{"compound": "ZrScP2", "space_group": "R-3m", "method": "r2SCAN", "unit cell volume (hexagonal axes) [Å³]": 223.0, "number of atoms in the cell": 12}
{"compound": "Ga", "space_group": "Pm-3n", "method": "PBEsol", "cell volume (8 atoms) [Å³]": 144.9}
{"compound": "Cd2Si2PAs3", "space_group": "C2", "method": "r2SCAN", "conventional cell volume (16 atoms) [Å³]": 371.7, "volume per atom [Å³]": 23.23}
{"compound": "Nb2Mo2CO3", "space_group": "P3m1", "method": "vdW-DF", "conventional cell volume (Z = 1) [Å³]": 93.35, "volume per atom [Å³]": 11.67}
{"compound": "Pd2CuAl", "space_group": "I4/mmm", "method": "r²SCAN+D3(BJ)-ATM", "volume of the unit cell [Å³]": 107.7, "number of formula units Z": 2}
{"compound": "ZrRb2F6", "space_group": "P-3m1", "method": "HSE06+D3", "volume of the conventional unit cell (Z = 1) [Å³]": 152.9}
{"compound": "Ag12PtGa3", "space_group": "Im-3m", "method": "r2SCAN", "unit cell volume (32 atoms) [Å³]": 539.2}
{"compound": "RuErGe", "space_group": "Pnma", "method": "r2SCAN", "volume of the unit cell [Å³]": 218.0, "number of atoms in the cell": 12, "volume per atom [Å³]": 18.17}